Calculated properties

1. orthorhombic Sr3Ni2Zn9 (space group Immm): r²SCAN CIE 1976 lightness 82, CIE 1976 a* coordinate -2, colour coordinate b* 4, CIELAB chroma C* 4
2. Au8Zn (space group I4/mmm): r²SCAN CIE 1976 lightness 88, CIE 1976 a* coordinate 5, colour coordinate b* 31, CIELAB chroma C* 31